1. Ba1 O18 V13 in P1, No. 1: r2SCAN+U unit-cell volume 345.9 Å³, number of formula units Z 1
2. Bi4 In6 P1 Sb1 in P3m1, No. 156: WC cell volume 417.9 Å³, number of formula units Z 1
3. Cu1 F7 O1 Sn1 in P-1, No. 2: r2SCAN+rVV10 volume of the conventional unit cell (Z = 4) 511.2 Å³, volume per atom 12.78 Å³
4. Hf2 Pt1 Se4 Te2 in Cm, No. 8: rVV10 cell volume V (18 atoms) 476.3 Å³, volume per atom 26.46 Å³
5. Hf1 O8 Ti1 V2 in Immm, No. 71: SevenNet-l3i5 (machine-learned potential) unit-cell volume 263.6 Å³, number of atoms in the cell 24
6. Ag1 Au2 Ba6 N1 in R3, No. 146: r²SCAN unit-cell volume (hexagonal axes) 1191 Å³, number of atoms in the cell 30, volume per atom 39.70 Å³
7. I6 In1 K2 Sc1 in R3, No. 146: PET-OMAD-S (machine-learned potential) unit cell volume (hexagonal axes) 1270 Å³, number of formula units Z 3
8. Mo2Ge in I4/mcm: HSE06 cell volume 181.2 Å³, number of formula units Z 4
9. Fe1 Pd1 Pt2 in Pmmm, No. 47: PBEsol cell volume (Z = 1) 56.68 Å³
10. 3R-tantalum disulphide: optB86b-vdW cell volume (hexagonal axes, Z = 3) 174.2 Å³
11. S2 Sb2 Se1 in I4_1md, No. 109: PBEsol cell volume V (20 atoms) 655.0 Å³
12. As2 Hg1 O6 in P-31m, No. 162: PBE volume of the conventional unit cell 108.2 Å³, number of atoms in the cell 9
13. Hf2TaWC4 in I4/mmm: PBEsol unit-cell volume 180.3 Å³, number of formula units Z 2
14. Hf1 S3 Te1 V1 in P3m1, No. 156: r2SCAN+rVV10 volume of the conventional unit cell (Z = 1) 135.6 Å³, volume per atom 22.60 Å³
15. zinc telluride in P6_3mc, No. 186: PET-MAD-S 1.6+D3(BJ) (machine-learned potential) unit cell volume (12 atoms) 335.7 Å³
16. B1 Ga2 P3 in Pm, No. 6: PBE unit-cell volume (Z = 2) 209.8 Å³
17. As2 Cd2 Sr1 in P-3m1, No. 164: r2SCAN+rVV10 volume of the unit cell 127.2 Å³, number of atoms in the cell 5, volume per atom 25.44 Å³
18. Al1 In2 Pd1 Pt1 Rh1 Zr3 in Pm, No. 6: MS-B86bl conventional cell volume 167.8 Å³, number of formula units Z 1
19. Ge7 Sn1 in Amm2, No. 38: LDA cell volume 409.4 Å³, number of formula units Z 2, volume per atom 25.59 Å³
20. Cs3 O4 Ta1 in I-42m, No. 121: HSE06 cell volume V (Z = 2) 447.0 Å³
21. CsCr2F6 in C2/m: r2SCAN+U unit cell volume (36 atoms) 577.1 Å³
22. Mg1 S1 Se1 Te2 Zn3 in Amm2, No. 38: r²SCAN cell volume V (16 atoms) 411.1 Å³
23. CrHf3S8 in R-3m: r2SCAN+rVV10 conventional cell volume (hexagonal axes) 776.5 Å³, number of atoms in the cell 36
24. Cu2 La3 Zn4 in C2/m, No. 12: HISS unit cell volume 405.6 Å³, number of atoms in the cell 18
25. P1 Sr1 Y2 in R-3m, No. 166: PBEsol unit cell volume (hexagonal axes) 386.8 Å³, number of formula units Z 3
26. Cd2 Hg1 Te3 in I-4m2, No. 119: r²SCAN unit cell volume 424.6 Å³, number of atoms in the cell 12
27. Ag1 Lu1 O1 Se1 in Pmn2_1, No. 31: r2SCAN+rVV10 unit cell volume 139.9 Å³, number of atoms in the cell 8
28. Lu3V7SbSiO24 in P1: HSE06 cell volume 410.4 Å³, number of atoms in the cell 36
29. double perovskite barium manganese tungstate: r2SCAN+U cell volume V 556.0 Å³, number of formula units Z 4
30. In1 Li4 O2 in P-3m1, No. 164: r²SCAN volume of the conventional unit cell (7 atoms) 91.07 Å³
31. Al1 Ga1 P1 Sb1 in P2/m, No. 10: r²SCAN volume of the conventional unit cell 200.3 Å³, number of formula units Z 2, volume per atom 25.04 Å³
32. Cd3 Se1 Sn1 Te3 in Amm2, No. 38: r2SCAN-L unit cell volume (Z = 2) 528.8 Å³, volume per atom 33.05 Å³